First-principles data

Q: What does G₀W₀@r2SCAN give for tetragonal sodium lithium tantalum sulfide (Na5Li4Ta3S12) (#121) (start: r²SCAN)?
A: The lowest direct QP gap from one-shot GW starting from r2SCAN is 4.81 eV and the ΔEg (direct minus fundamental, G0W0 from r²SCAN) is 0.30 eV.

Q: What does G₀W₀@r2SCAN give for rhombohedral potassium strontium chloride (KSrCl3) (#148)?
A: The lowest direct QP gap from one-shot GW starting from r2SCAN is 8.65 eV and the ΔEg (direct minus fundamental, G0W0 from r²SCAN) is 0.00 eV.